## Ra2ZrO4 (I4/mmm), neutral Ra vacancy, 35-atom cell, from the pure elements
mBEEF results
remark: doubtful: it includes the strain energy of another functional's geometry
formation energy E<sub>f</sub>: 7.65 eV

## La<sub>2</sub>CuP<sub>2</sub>O (C2/m)
HSE06 hybrid DFT results
calculated minimum direct band gap: 0.47 eV
bandgap calculated with spin–orbit coupling (SOC): 0.31 eV
calculated E<sub>g</sub>^dir (with SOC): 0.47 eV

## Ga<sub>7</sub>AlAs<sub>8</sub> (F-43m)
r2SCAN meta-GGA results
phonon cut-off frequency ν<sub>max</sub>: 370 cm⁻¹
maximum ω<sub>LO</sub>(Γ): 366 cm⁻¹
mean phonon frequency: 189 cm⁻¹
Θ<sub>D</sub> from the first moment of the phonon DOS: 363 K
maximum phonon gap: 66 cm⁻¹
phonon zero-point energy E<sub>ZP</sub>: 35.2 meV per atom

## RhAsS (Pca2<sub>1</sub>)
r2SCAN meta-GGA results
hydrostatic pressure coefficient of the energy gap: 20.5 meV/GPa
calculated V(dE_g/dV): -3.19 eV
calculated logarithmic volume derivative of the minimum direct bandgap: -2.64 eV
bulk modulus: 155 GPa

## Cu<sub>2</sub>RhF<sub>6</sub> (Pnnm), at a temperature of 300 K
r2SCAN meta-GGA results
lattice thermal conductivity (k<sub>L</sub>): 2.3 W/(m K)
isotopically pure lattice thermal conductivity: 2.3 W/(m K)
phonon thermal conductivity for a grain size of 100 nm: 1.9 W/(m K)
phononic thermal diffusivity: 0.83 mm²/s
heat capacity at constant volume (C<sub>v</sub>): 2.79 MJ/(m³ K)
heat-capacity-weighted mean anharmonic linewidth relative to frequency (%): 5.6

## MoRu2Si (P4/mmm)
DFT (PBEsol) results
N(E) within ~0.2 eV of E<sub>F</sub>: 0.596 states/eV per atom
mean carrier speed at the Fermi energy: 5.199 10⁵ m/s
Hill shear modulus: 149.2 GPa
isotropic Young's modulus in the Voigt–Reuss–Hill (VRH) scheme: 383.7 GPa
stiffness matrix element C11: 533.5 GPa
stiffness matrix element C12: 134.5 GPa

## Tl<sub>2</sub>CrPaS<sub>4</sub> (P2/m)
r2SCAN meta-GGA results
density of states at the Fermi energy including spin-orbit interaction: 0.32 per eV per atom

## HgCd<sub>2</sub>S<sub>3</sub> (Cmc2<sub>1</sub>), Nd substituting for Hg (Nd<sub>Hg</sub>)
r²SCAN+rVV10 with HSE06 band edges results
remark: 4f levels left out
ε(+/0) − E<sub>v</sub>: 1.60 eV
E<sub>c</sub> − ε(+/0): 0.01 eV

## SnTe2S6 (C2/m)
r²SCAN+SOC results
remark: The undoped crystal's own electrons and holes change the coefficient by 10 μV/K or more up to 10¹⁸ per cm³ at 600 K and up to 10¹⁹ at 900 K, and the second set's often at heavier doping and lower temperature too. Those values hang on the gap, and on giving electrons and holes the same relaxation time. r2SCAN usually makes a gap too narrow. HSE06 gives these bands a gap of 1.13 eV
undoped electrical conductivity over relaxation time along the best-conducting direction at 600 K: 0.0068 ×10¹⁸ per Ω m s
undoped electrical conductivity over relaxation time along the best-conducting direction at 900 K: 0.17 ×10¹⁸ per Ω m s
σ/τ (no doping, second principal direction, T = 600 K): 0.0050 ×10¹⁸ per Ω m s
σ/τ (no doping, second principal direction, T = 900 K): 0.11 ×10¹⁸ per Ω m s
relaxation-time-normalized conductivity at 600 K (undoped, third-highest principal value): 0.00090 ×10¹⁸ per Ω m s
relaxation-time-normalized conductivity at 900 K (undoped, third-highest principal value): 0.023 ×10¹⁸ per Ω m s

## WOF<sub>4</sub> (I4)
r²SCAN+rVV10 results
hydrostatic pressure coefficient of the energy gap: -54.3 meV/GPa
calculated V(dE_g/dV): 1.08 eV
calculated logarithmic volume derivative of the minimum direct bandgap: 0.49 eV
bulk modulus: 19.9 GPa

## Sr<sub>2</sub>Mg<sub>12</sub>Ag<sub>5</sub> (R-3m)
r2SCAN meta-GGA results
spectral width of the hyperbolic regime: 0.00 eV
average interband ε₂ between 800 and 2500 nm: 54

## HfSe (P-6m2)
r2SCAN meta-GGA results
electric field gradient V<sub>zz</sub> at Hf: 6.06 ×10²¹ V/m²
EFG asymmetry parameter η at the Hf site: 0.00
magnitude of e²qQ/h at the Hf site: 494 MHz
highest pure quadrupole resonance frequency of hafnium: 106 MHz
electric field gradient V<sub>zz</sub> at Se: 4.25 ×10²¹ V/m²
EFG asymmetry parameter η at the Se site: 0.00

## Mg<sub>2</sub>CdO<sub>3</sub> (Cc)
r2SCAN meta-GGA results
remark: signs depend on the cell's orientation
33 component of the linear electro-optic tensor r: -2.69 pm/V
11 component of the linear electro-optic tensor r: 1.65 pm/V
62 component of the linear electro-optic tensor r: -1.61 pm/V
21 component of the linear electro-optic tensor r: -1.58 pm/V
13 component of the linear electro-optic tensor r: 0.98 pm/V
23 component of the linear electro-optic tensor r: 0.91 pm/V

## Hg2InAlI4 (P1)
DFT (PBEsol) results
volume per atom: 36.6 Å³ per atom

## Ag<sub>3</sub>HfF<sub>8</sub> (Pm-3m)
HSE06 hybrid DFT results
calculated electronic band gap: 0.00 eV

## LaPd<sub>2</sub>Al<sub>2</sub> (I4/mmm)
r2SCAN meta-GGA results
R at λ = 450 nm: 42 %
R at λ = 550 nm: 61 %
R at λ = 633 nm: 69 %
R at λ = 650 nm: 70 %

## WN(10-10) [P-6m2] on top of GaN(100) [F-43m]
r²SCAN+rVV10 results
shortest interatomic distance across the interface: 1.77 Å
interface dipole (ID): -2.47 eV

## Ba<sub>2</sub>Pd<sub>6</sub>GaP (R-3m)
r2SCAN meta-GGA results
ε<sub>2</sub>^inter(3 eV): 11
ε<sub>2</sub>^inter(5 eV): 5.0

## Ba<sub>2</sub>Pd<sub>4</sub>InSb<sub>3</sub> (P-4m2)
r2SCAN meta-GGA results
ε<sub>2</sub>^inter(0.5 eV): 63
ε<sub>2</sub>^inter(0.75 eV): 36
ε<sub>2</sub>^inter(1 eV): 22
ε<sub>2</sub>^inter(1.25 eV): 18
ε<sub>2</sub>^inter(1.5 eV): 16
ε<sub>2</sub>^inter(2 eV): 8.8

## K4Cu3Br10 (I4/mmm)
HSE06 hybrid DFT results
largest unsigned sphere-projected magnetic moment among copper sites: 0.39 μB
largest unsigned sphere-projected magnetic moment among bromine sites: 0.11 μB

## CrF5 (P212121)
HSE06 hybrid DFT results
largest unsigned sphere-projected magnetic moment among chromium sites: 0.84 μB

## CoPSe (P2<sub>1</sub>3), (001) face, film 11.0 angstroms in thickness
r²SCAN+rVV10 results
E<sub>vac</sub> − E<sub>CBM</sub>: 4.92 eV

## GeAs2Te4 (R-3m), -1.2% uniaxial strain along [1-100]
r²SCAN+rVV10 results
length of lattice vector c: 40.49 Å
mass per unit volume: 6.298 g/cm³
⟨d<sub>NN</sub>⟩: 2.860 Å
minimum distance from Te to its nearest neighbors: 2.813 Å
longest Te–X distance (X = first-shell neighbor): 2.995 Å
mean transverse normal strain: 0.392 %
experiment: unstrained GeAs2Te4 (trigonal, R-3m): a = 4.083, c = 40.38 Å, density 6.26 g/cm³ (X-ray density)

## ZnTa<sub>2</sub>O<sub>6</sub> (Pbcn), Ta self-interstitial (Ta<sub>i</sub>), growth conditions most conducive to defect formation
r²SCAN with HSE06 band edges results
remark: further charges may be stable
formation energy at the VBM for charge state +3: -7.28 eV
formation energy at the VBM for charge state +2: -3.29 eV
formation energy at the VBM for charge state +1: 0.75 eV
formation energy at the VBM for charge state 0: 5.00 eV